Computed values

DFT (r2SCAN) gives neutral antisite yttrium on the scandium sublattice (site 3 of 3) in YSc5N6 (P4/mmm, #123) (supercell of 48 atoms) a mean radial shift ⟨Δr⟩ of the defect's first neighbours (negative if inward) of 0.064 Å and a largest displacement magnitude among host-lattice atoms of 0.083 Å.
DFT (r2SCAN) predicts that neutral antisite sodium on the silver sublattice in NaAgF4 (I4/mcm, #140) (supercell of 24 atoms) (remark: doubtful: the cell, or its vacuum, may be too small for this result) has a mean radial shift ⟨Δr⟩ of the defect's first neighbours (negative if inward) of 0.206 Å and a largest displacement magnitude among host-lattice atoms of 0.671 Å.